Calculated properties

cubic FeRuIrSi in F-43m / r2SCAN / E above hull 28 meV per atom / cohesive energy (E_coh) 6.13 eV per atom / Fermi-level density of states 0.53 per eV per atom / bare Sommerfeld coefficient 5.04 mJ/(mol K²) / theoretical density 12.13 g/cc / SOC-corrected formation energy -0.435 eV per atom
orthorhombic Sc2CoIrGa4 in Amm2 / r2SCAN / E above hull 51 meV per atom / cohesive energy (E_coh) 4.55 eV per atom / Fermi-level density of states 0.59 per eV per atom / bare Sommerfeld coefficient 11.20 mJ/(mol K²) / theoretical density 8.01 g/cc / SOC-corrected formation energy -0.637 eV per atom
Cs3Pu4Cl12 in Im-3 / r²SCAN+U / E above hull 0.0 meV per atom / Fermi-level density of states 0.63 per eV per atom / bare Sommerfeld coefficient 28.3 mJ/(mol K²) / theoretical density 4.25 g/cc / N(E_F) with SOC 0.82 per eV per atom
cubic Y2RhCu in Fm-3m / r2SCAN / E above hull 31 meV per atom / cohesive energy (E_coh) 4.95 eV per atom / Fermi-level density of states 0.60 per eV per atom / bare Sommerfeld coefficient 5.64 mJ/(mol K²) / theoretical density 7.03 g/cc